First-principles data

Task: estimate the r2SCAN+rVV10 result for InBi5 (Cmmm).
Answer: bandwidth of hyperbolic dispersion 0.00 eV and interband ε2 averaged over 800–2500 nm 79

Q: What does DFT (r2SCAN) give for LaPd10Cu2 (Fmmm)?
A: The bandwidth of hyperbolic dispersion is 0.00 eV and the interband ε2 averaged over 800–2500 nm is 44.

Task: estimate the DFT (r2SCAN) result for BaMg2PtGe (I4mm).
Answer: bandwidth of hyperbolic dispersion 0.00 eV and interband ε2 averaged over 800–2500 nm 17

Q: What does DFT (r2SCAN) give for LaPd15Bi4 (P4/mmm)?
A: The bandwidth of hyperbolic dispersion is 0.00 eV and the interband ε2 averaged over 800–2500 nm is 37.

Task: estimate the DFT (r2SCAN) result for MgAu4Zn2Sn (R-3m).
Answer: bandwidth of hyperbolic dispersion 0.00 eV and interband ε2 averaged over 800–2500 nm 49

Task: estimate the DFT (r2SCAN) result for CaPd4 (Imma).
Answer: bandwidth of hyperbolic dispersion 0.00 eV and interband ε2 averaged over 800–2500 nm 37

Q: What does DFT (r2SCAN) give for V3Mo7 (C2/m)?
A: The bandwidth of hyperbolic dispersion is 0.00 eV and the interband ε2 averaged over 800–2500 nm is 39.

Task: estimate the DFT (r2SCAN) result for CoNi2Zn (Cmmm).
Answer: bandwidth of hyperbolic dispersion 0.00 eV and interband ε2 averaged over 800–2500 nm 42

Q: What does DFT (r2SCAN) give for La3Y4S8 (C2/m)?
A: The bandwidth of hyperbolic dispersion is 0.00 eV and the interband ε2 averaged over 800–2500 nm is 5.2.

Q: What does DFT (r2SCAN) give for ScHfRh2 (P4/mmm)?
A: The bandwidth of hyperbolic dispersion is 0.00 eV and the interband ε2 averaged over 800–2500 nm is 17.

Q: What does DFT (r2SCAN) give for AuZnAl (Fddd)?
A: The bandwidth of hyperbolic dispersion is 0.00 eV and the interband ε2 averaged over 800–2500 nm is 40.

Task: estimate the DFT (r2SCAN) result for SrPdTl2 (Cmcm).
Answer: bandwidth of hyperbolic dispersion 0.00 eV and interband ε2 averaged over 800–2500 nm 35

Q: What does DFT (r2SCAN) give for Y2NiPt (Pmc21)?
A: The bandwidth of hyperbolic dispersion is 0.00 eV and the interband ε2 averaged over 800–2500 nm is 35.

Task: estimate the DFT (r2SCAN) result for SrMgAg2Ga (Imm2).
Answer: bandwidth of hyperbolic dispersion 0.00 eV and interband ε2 averaged over 800–2500 nm 29

Q: What does DFT (r2SCAN) give for LaPt3Ga4 (P4/mmm)?
A: The bandwidth of hyperbolic dispersion is 0.00 eV and the interband ε2 averaged over 800–2500 nm is 40.

Task: estimate the DFT (r2SCAN) result for Ca2Zn5Al3 (Ibam).
Answer: bandwidth of hyperbolic dispersion 0.00 eV and interband ε2 averaged over 800–2500 nm 23

Q: What does DFT (r2SCAN) give for LaCu2As2O4Se2 (C2/m)?
A: The bandwidth of hyperbolic dispersion is 0.55 eV and the interband ε2 averaged over 800–2500 nm is 0.56.

Task: estimate the DFT (r2SCAN) result for Pd2InGe (P21/m).
Answer: bandwidth of hyperbolic dispersion 0.00 eV and interband ε2 averaged over 800–2500 nm 31

Q: What does DFT (r2SCAN) give for PdCu5Zn4 (C2/m)?
A: The bandwidth of hyperbolic dispersion is 0.00 eV and the interband ε2 averaged over 800–2500 nm is 22.

Q: What does DFT (r2SCAN) give for ZrAgB (R3m)?
A: The bandwidth of hyperbolic dispersion is 0.00 eV and the interband ε2 averaged over 800–2500 nm is 53.

Task: estimate the DFT (r2SCAN) result for Sc8RhIn3 (P63mc).
Answer: bandwidth of hyperbolic dispersion 0.00 eV and interband ε2 averaged over 800–2500 nm 36

Task: estimate the DFT (r2SCAN) result for SrRhPd2Ga4 (R-3m).
Answer: bandwidth of hyperbolic dispersion 0.00 eV and interband ε2 averaged over 800–2500 nm 26

Task: estimate the DFT (r2SCAN) result for Sr2Pd4Ge3P (P-4m2).
Answer: bandwidth of hyperbolic dispersion 0.00 eV and interband ε2 averaged over 800–2500 nm 37

Task: estimate the DFT (r2SCAN) result for Y2Cu3Al (P63/mmc).
Answer: bandwidth of hyperbolic dispersion 0.00 eV and interband ε2 averaged over 800–2500 nm 38